Simulation summary

Formula & Symmetry & Method & Result \\
\hline
ordered CsMg$_{0.5}$Zn$_{0.5}$P & No. 72 & r2SCAN+rVV10 & m$_{h}$* (∥ c) 0.50 mₑ; hole effective mass along the a axis 0.56 mₑ; m$_{h}$* along b 29 mₑ \\
double perovskite WMnCa$_{2}$O$_{6}$ & - & r2SCAN+U & m$_{h}$* (∥ c) 2.6 mₑ; m$_{h}$* along b 5.4 mₑ \\
Tb$_{2}$BaS$_{4}$ & No. 62 & r2SCAN+rVV10 & hole effective mass along the a axis 0.52 mₑ; m$_{h}$* (∥ c) 1.7 mₑ; m$_{h}$* along b 2.4 mₑ \\
ordered VOBr$_{0.5}$Cl$_{0.5}$ & No. 25 & r2SCAN+U+rVV10 & m$_{h}$* along b 1.9 mₑ; hole effective mass along the a axis 3.4 mₑ \\
NpAuBaO$_{6}$ & No. 5 & r2SCAN & m$_{h}$* along b 2.2 mₑ; effective mass of holes normal to the (100) plane 3.5 mₑ; m$_{h}$* (∥ c) 10 mₑ \\
Ca$_{2}$(SO$_{4}$)$_{2}$·H$_{2}$O & No. 5 & r2SCAN & m* of holes at 16° from the a-axis 24 mₑ; m$_{h}$* along b 29 mₑ; effective mass of holes at 16° to the ab-plane normal 33 mₑ \\
K2IrI6O18 & No. 148 & r2SCAN & hole effective mass in the ab plane 14 mₑ; m$_{h}$* (∥ c) 16 mₑ \\
α-Bi$_{2}$O$_{3}$ & - & r2SCAN & hole effective mass at 11° from the c axis 0.94 mₑ; effective hole mass along a direction tilted 11° from the normal to the b–c plane 1.5 mₑ; m$_{h}$* along b 2.0 mₑ \\